Simulation summary

According to DFT-r2SCAN, LaRhSn<sub>5</sub> [No. 123] has an energy above hull of 79 meV/atom, a cohesive energy of 4.11 eV/atom, a states at Fermi level of 0.55 per eV per atom, an unenhanced Sommerfeld coefficient of 9.10 mJ/(mol K²), a density of 7.99 g/cm³ and a formation energy with spin-orbit coupling of -0.438 eV/atom.